DFT results

When triclinic C13H10INO4 (P-1, no. 2) is calculated with r2SCAN+rVV10, the formation energy is -0.23 eV/atom.

We ran r2SCAN+rVV10 on monoclinic Na2PmHoSe4 (P2/m, no. 10) and found that its formation energy is -1.98 eV/atom.

We ran MS-PBEl on rhombohedral Pt2Sn3 (R-3c, no. 167) (remark: doubtful: it includes the strain energy of another functional's geometry) and found that its formation energy is -0.50 eV/atom.

When monoclinic La2YHfAs4 (P2/m, no. 10) is calculated with r2SCAN+rVV10, the formation energy is -1.65 eV/atom.

We ran PBEsol on orthorhombic TaNbMo2P4 (Pmm2, no. 25) and found that its formation energy is -0.90 eV/atom.

We ran r2SCAN on monoclinic W5Se8 (C2/m, no. 12) and found that its formation energy is -0.31 eV/atom.

We ran r2SCAN on orthorhombic Ag2Au2Ga (Cmcm, no. 63) and found that its formation energy is -0.06 eV/atom.

We ran r2SCAN on rhombohedral TiCuB (R-3m, no. 166) and found that its formation energy is -0.44 eV/atom.

When tetragonal RhIrGaAl (P4mm, no. 99) is calculated with r2SCAN, the formation energy is -0.84 eV/atom.

We ran r2SCAN on SnSiC4N8 (P-43m) (remark: doubtful: two programs disagree under PBEsol) and found that its formation energy is 0.01 eV/atom.

When orthorhombic Zn2GaAsS2 (Imm2, no. 44) is calculated with r2SCAN, the formation energy is -0.78 eV/atom.

When monoclinic In2AlGaO4 (C2, no. 5) is calculated with r2SCAN, the formation energy is -1.79 eV/atom.